Simulation summary

According to DFT-r2SCAN, Al3RuSi2Y3 in P-62m has a cell volume V (Z = 1) of 174.8 Å³. At the r2SCAN+rVV10 level, Fr6RaCl8 in Fm-3m shows a cell volume V of 2822 Å³ and a number of atoms in the cell of 60. At the BEEF-vdW level, Li3AlF6 in R3 shows a cell volume V (hexagonal axes, 30 atoms) of 297.6 Å³ and a volume per atom of 9.920 Å³. At the PET-OMAD-S (machine-learned potential) level, AlGa2InSb4 in Pm shows a cell volume V of 241.1 Å³ and a number of atoms in the cell of 8.